Al2MoTi5C4 (P3m1) by r2SCAN → unit cell volume 150.1 Å³, number of atoms in the cell 12
marcasite-type NiAs2 by PET-OMat-S (machine-learned potential) → unit cell volume 99.40 Å³, number of atoms in the cell 6, volume per atom 16.57 Å³
LuFe6Sn6 (P6/mmm) by r2SCAN → unit cell volume (13 atoms) 225.2 Å³, volume per atom 17.32 Å³
TaTiC2 (P-4m2) by PET-OMAD-S (machine-learned potential) → unit cell volume 53.46 Å³, number of formula units Z 1
ZnAg4Tm (Cmc2_1) by r2SCAN → unit cell volume (24 atoms) 438.7 Å³
CdBaOSe (P6_3mc) by SevenNet-0 (machine-learned potential) → unit cell volume 212.3 Å³, number of formula units Z 2
Ga4NPAs2 (Fmm2) by GFN1-xTB (tight binding) → unit cell volume (Z = 4) 650.0 Å³
cubic HfPbO3 by PBE (remark: doubtful) → unit cell volume 71.71 Å³, number of atoms in the cell 5
Ti2Rh (I4/mmm) by PBEsol → unit cell volume 89.11 Å³, number of atoms in the cell 6
TiMn2O4 (Imma) by r²SCAN+U → unit cell volume (28 atoms) 326.8 Å³
Mn3TaTi2Ge3 (Amm2) by r2SCAN → unit cell volume 274.0 Å³, number of atoms in the cell 18
TiV2MoO8 (P-1) by CHGNet 0.3.0 (machine-learned potential) → unit cell volume (Z = 1) 130.9 Å³, volume per atom 10.91 Å³
FeRh2Se6 (C2/m) by PBEsol → unit cell volume 322.0 Å³, number of formula units Z 2, volume per atom 17.89 Å³
SbAs2Se6 (C2/c) by PET-MAD-S 1.6 (machine-learned potential) → unit cell volume 924.4 Å³, number of atoms in the cell 36
Ni2CdBr6 (C2/m) by rev-vdW-DF2 → unit cell volume 454.8 Å³, number of formula units Z 2
Al12NiCo (P-1) by PBEsol → unit cell volume (14 atoms) 213.0 Å³